Simulation summary

Formula & Space group & Theory & Result \\
\hline
BaRh2GaAs & I4mm & optB88-vdW & unit cell volume (Z = 2) 218.6 Å³; volume per atom 21.86 Å³ \\
Ti6NiGe2 & P-62m & r2SCAN & volume of the conventional unit cell 142.0 Å³; number of formula units Z 1 \\
Ti4Ni15Zn & P4/mmm & r2SCAN & volume of the conventional unit cell (Z = 1) 226.0 Å³ \\
CoCu2Al3 & Fmm2 & SevenNet-l3i5 (machine-learned potential) & conventional cell volume (24 atoms) 322.4 Å³ \\
HfZrSi2 & P4/mmm & vdW-DF-C09 & volume of the conventional unit cell 76.13 Å³; number of formula units Z 1 \\
IrSe2 & Pnma & rev-vdW-DF2 & cell volume V (24 atoms) 478.6 Å³ \\
IrS2 & Fd-3m & r2SCAN+rVV10 & conventional cell volume 921.6 Å³; number of formula units Z 16 \\
In2AlP3 & I-4m2 & r2SCAN & unit cell volume (12 atoms) 285.8 Å³ \\